DFT results

| Crystal | Symmetry | Functional | Remark | Formation enthalpy [eV atom⁻¹] | measured |
|---|---|---|---|---|---|
| Al1 Cs1 Se3 Sr1 | Cmcm, orthorhombic | r2SCAN+rVV10 | - | -1.64 | - |
| zinc blende ZnS | - | HSEsol | - | -0.98 | formation enthalpy = -205.98 kJ/mol (298 K, more stable of two crystalline forms) |
| Mg2MnN3 | P-1 | WC | doubtful: it includes the strain energy of another functional's geometry | -0.77 | - |
| antifluorite lithium sulphide | - | r²SCAN | - | -1.54 | formation enthalpy = -446.6 kJ/mol (298 K) |
| O6 Pb2 Pu1 Sr1 | C2/m, monoclinic | r2SCAN+U | - | -2.27 | - |
| Ga1 In1 O5 Sn1 | P2/m, monoclinic | r²SCAN | - | -1.92 | - |
| Al3 Br12 Pr1 | P3121, trigonal | r2SCAN+rVV10 | - | -1.47 | - |
| C4H12N10O8 | P-1 | r2SCAN+rVV10 | - | -0.35 | - |
| Co1 Pt12 Sn3 | P4/mmm, tetragonal | r²SCAN | - | -0.32 | - |
| Hf2TiO | Cc | optB86b-vdW | doubtful: it includes the strain energy of another functional's geometry | -1.47 | - |
| Br1 I1 La2 Pt2 | C2/m, monoclinic | DFT-LDA | doubtful: it includes the strain energy of another functional's geometry | -1.49 | - |
| Au1 Ga3 N20 O56 | C2, monoclinic | r2SCAN+rVV10 | - | -0.40 | - |
| Ir2 La1 O6 | P-31m, trigonal | HSE | doubtful: it includes the strain energy of another functional's geometry | -1.50 | - |
| B3 Mn1 Re6 | P63mc, hexagonal | r²SCAN | - | -0.28 | - |
| Ba1 Bi1 Mo1 O6 | P312, trigonal | GGA-PBEsol | - | -1.93 | - |
| IrNiCu | I4mm | AM05 | - | 0.11 | - |
| As1 Cu1 Ge1 Te1 | I212121, orthorhombic | HSE | - | -0.10 | - |
| Br6 Hf1 In2 | R-3, rhombohedral | r2SCAN+rVV10 | - | -1.24 | - |
| Cl6 Mg1 Sb1 Tl1 | P312, trigonal | GGA-PBEsol | - | -1.27 | - |
| Cs1 F12 Li3 Ti2 | P312, trigonal | r²SCAN | - | -3.39 | - |
| Pt7AuSb16 | P-1 | r2SCAN+rVV10 | - | -0.47 | - |
| SrB4O7 (strontium tetraborate) | Pmn21, orthorhombic | B3LYP | - | -2.81 | formation enthalpy = -3332.6 kJ/mol (orthorhombic, 298 K) |
| Pb5 S3 Se2 | R-3m, rhombohedral | r²SCAN | - | -0.69 | - |
| Li1 P1 Se2 | Cc, monoclinic | r²SCAN | - | -0.60 | - |
| Br6 Se4 Sr1 | P-1, triclinic | r2SCAN+rVV10 | - | -0.67 | - |
| Pt1 Ru2 | R-3m, rhombohedral | r²SCAN | - | 0.00 | - |
| Ag1 Br1 Sr1 Te1 | P4/nmm, tetragonal | GGA-PBEsol | - | -1.25 | - |
| Ta1 V1 W1 | Imma, orthorhombic | r²SCAN | - | -0.14 | - |
| SrN2 (strontium pernitride) | I4/mmm, tetragonal | r²SCAN | - | -0.65 | - |
| Mo1 Si1 Ti2 | P42/mmc, tetragonal | GGA-PBEsol | - | -0.49 | - |
| Pt1 Ti4 | R-3m, rhombohedral | r²SCAN | - | -0.49 | - |
| Ge8 Ta1 V2 W1 | P-1, triclinic | r2SCAN+SOC | - | -0.04 | - |